Computed values

According to r²SCAN, cubic AuGaAl in F-43m (remark: metallic, and in good metals electrons carry most of the heat) has a B/G of 3.57, a v_l of 4.13 km/s, a sound velocity v_T (shear mode) of 1.86 km/s, a mean acoustic wave velocity of 2.10 km/s, a θ_Debye of 238 K and a κ_L,min of 0.63 W/m-K. At the PET-MAD, on structures that it relaxed and DFT didn't level, the (10-14) surface of ScZrN2 in R-3m (remark: on (10−14), O next to Zr, H to N) shows an E_ads(dissociated H2O, adjacent fragments, MLIP//MLIP) of -0.98 eV. At the r²SCAN + spin-orbit coupling level, holes in hexagonal ScF3 in P6/mmm shows a (PF/τ)_max (300 K) of 21 ×10¹⁰ W/(m K² s), a (PF/τ)_max (600 K) of 32 ×10¹⁰ W/(m K² s) and a (PF/τ)_max (900 K) of 37 ×10¹⁰ W/(m K² s). According to r²SCAN, ZrNi2Ir in Pmmn has a Fermi-level density of states of 0.66 per eV per atom. According to r²SCAN+rVV10, La6P2SeS3 in C2/m has an absorptive part of the interband relative permittivity at 3 eV of 4.5 and an absorptive part of the interband relative permittivity at 5 eV of 6.0. According to HSE06, the (101) surface of Hf5NbRu4 in P4/mmm (12.6 Å film) (remark: doubtful: it includes the strain energy of another functional's geometry) has a surface energy γ of 2.82 J/m^2. According to PBEsol, HfPtAl in P63/mmc has an incompressibility of 168 GPa. At the r²SCAN level, Y2Ni3AuSn4 in P-4m2 shows a principal EFG component V_zz at the Y site of 2.05 ×10²¹ V/m² and an electric field gradient asymmetry η at the yttrium nucleus of 0.41. According to r²SCAN, tetragonal CaTiIrAl in P4/nmm (-0.5% (110) biaxial strain) has a strain perpendicular to the (110) plane of 0.397 %. At the r²SCAN level, tetragonal TiV5Pt2 in P-4m2 shows a 3d-projected local density of states at the Fermi level per eV per titanium atom of 0.42, a 3d-projected local density of states at the Fermi level per eV per vanadium atom of 1.07 and a 5d-projected local density of states at the Fermi level per eV per platinum atom of 0.29. According to HSE06, tetragonal CaCuN in P4_2/mmc has a computed E_g of 1.38 eV. At the r²SCAN+rVV10 level, hexagonal ordered W0.5Mo0.5Te1.5Se0.5 in P-6m2 shows an incompressibility of 43 GPa. At the r²SCAN level, triclinic In3Ga2Sn3 in P-1 shows a total DOS at the Fermi energy calculated with SOC of 0.42 per eV per atom. According to HSE06, monoclinic TiGeO4 in P2_1 (superlattice with a 2 + 2 repeat) has a volume of 19.8 A^3/atom. At the r²SCAN + spin-orbit coupling level, holes in monoclinic Sr2SiSe2S2 in P2_1/m shows a thermopower at room temperature for a doping level of 1e+18 cm⁻³ of 481 uV/K, a thermopower at room temperature for a doping level of 1e+19 cm⁻³ of 287 uV/K, a thermopower at room temperature for a doping level of 1e+20 cm⁻³ of 122 uV/K and a thermopower at room temperature for a doping level of 1e+21 cm⁻³ of 35 uV/K. At the r²SCAN level, tetragonal SrMgRh in P4/nmm shows an incompressibility of 42 GPa. At the r²SCAN level, orthorhombic La3RhAg in Cmcm shows a Drude plasma frequency of 2.67 eV, a Fermi velocity v_F (rms) of 2.61 ×10⁵ m/s, a ρ·λ of 19.9 ×10⁻¹⁶ Ω m², a plasma frequency along the direction where it is lowest of 2.14 eV, a ħω_p (max) of 3.02 eV and a product of resistivity and electron mean free path along the most favourable axis of 17.0 ×10⁻¹⁶ Ω m². At the r²SCAN+rVV10 level, monoclinic K2Y2NpS6 in C2/m shows a number of electrons in occupied 3p states per S atom of 4.8 and an occupied S 3p band center relative to the valence band maximum of -1.84 eV. According to r²SCAN, YPd2Ga in P63/mmc has a small-sphere absorption in water over the 400–700 nm range of 28 μm²/μm³ and a small-sphere absorption in water over the 700–1350 nm range of 4.5 μm²/μm³. At the r²SCAN+rVV10 with HSE06 band edges level, an Ag2SO4(011) [Fddd]/ZnAl2O4(110) [Fd-3m] heterostructure shows a valence band offset (Ag2SO4 relative to ZnAl2O4) of 0.501 eV and a conduction band offset (Ag2SO4 relative to ZnAl2O4) of -2.38 eV. According to r²SCAN with HSE06 band edges, Y on a Cd2SeTe(110) substrate (remark: this method failed a lab check: a barrier's change between two contacts on one III–V crystal; this method failed a lab check: a barrier's change between two nitrides or other such compounds on Si or Ge) has an n-type barrier height of -0.398 eV and a p-type barrier height of 1.49 eV. At the r²SCAN level, tetragonal CrO in P4_2/mmc (remark: not the ground state) shows a net spin moment of 1.70 Bohr magnetons per atom. According to r²SCAN, rhombohedral BaGdO2 in R-3m has a pressure derivative of the highest mode frequency of 4.8 cm-1/GPa, a mode Grüneisen parameter γ of the highest optical phonon of 1.30, a lowest mode gamma of vibrations at 50 cm-1 or higher of 1.3 and a bulk modulus B of 104 GPa. At the r²SCAN+rVV10 and r²SCAN level, triclinic K4PdP2S8 in P-1 shows a dimensionless Fröhlich coupling strength for electrons of 4.83, an electron polaron binding energy E_p of 119 meV and an average energy of the polar longitudinal-optic modes of 22 meV.